DFT results

| Compound | Symmetry | Theory | Remark | Result |
|---|---|---|---|---|
| B2 TiNi | No. 221 | AM05 | - | total magnetic moment 0.00 μB/formula unit |
| silver zinc manganese oxide Ag2ZnMn3O8 | No. 166 | DFT-r2SCAN | another spin order may be lower | total magnetic moment 9.00 μB per formula unit |
| CdCoF6 | R-3 | r2SCAN+U | the magnetic order is undecided | total magnetic moment per formula unit 0.00 μB |
| lutetium hafnium carbide LuHfC2 | No. 166 | DFT-r2SCAN | - | net moment per formula unit 0.00 μB |